{"compound": "InAlP₂", "space_group": "P3m1, #156", "system": "on the lattice of GaAlP2", "method": "DFT-LDA", "mean electron effective mass [m_e]": 0.33}
{"compound": "UNpMnB₆", "space_group": "Pbam, #55", "method": "r²SCAN", "density [g/cm³]": 10.56, "energy above competing phases [meV/atom]": 43, "cohesive energy [eV/atom]": 6.12, "states at Fermi level [per eV per atom]": 0.40}